baddeleyite-type hafnium dioxide, Mg dopant on a Hf site paired with a F interstitial (Mg_Hf–F_i)
functional: HSE06 hybrid DFT
remark: Mg_Hf–F_i can rearrange into a lower defect; F_i can rearrange into a lower defect
complex binding energy (Mg_Hf[2-] + F_i[-] ⇌ (Mg_Hf-F_i)[3-], energy released on pairing): -0.06 eV

alpha-Al2O3 in R-3c, F on O's site next to Ge on Al's site
functional: HSE06 hybrid DFT
remark: some electrons of F_O–Ge_Al(-4) may be the host's own; some electrons of Ge_Al(-3) may be the host's own
complex binding energy (Fermi energy at the conduction band edge, energy released on pairing): 2.51 eV

bixbyite indium sesquioxide, C dopant on an O site paired with a Zr dopant on an In site (C_O–Zr_In)
functional: HSE06 hybrid DFT
remark: C_O–Zr_In(+7) may not be converged; C_O(+6) may not be converged
complex binding energy (C_O[6+] + Zr_In[+] ⇌ (C_O-Zr_In)[7+], energy released on pairing): -2.27 eV